Task: estimate the r²SCAN shifted to the HSE06 gap result for K3InC12O12F18 (space group P-3, No. 147).
Answer: direct absorption onset at α = 1 μm⁻¹ 6.91 eV, calculated optical absorption onset relative to E_g 0.04 eV, direct absorption onset at α = 10 μm⁻¹ 7.52 eV, direct contribution to the absorption coefficient at 589 nm 0.00 per μm and η_max of an ideal 0.5 μm thick solar cell (direct transitions only) 0.0 %

Q: What does HSE06 hybrid DFT give for Ba2ZnSbN (space group P21/m)?
A: The calculated E_g is 0.98 eV.

Task: estimate the r²SCAN+rVV10 with HSE06 band edges result for interstitial Sr in Sr3TeS2 (space group Immm) (in the growth that favours it most) (remark: further charges may be stable).
Answer: defect formation enthalpy with the Fermi energy at midgap 1.61 eV

Q: What does HSE06 hybrid DFT give for C12TeF10 (space group P2_1, No. 4)?
A: The calculated E_g is 3.67 eV.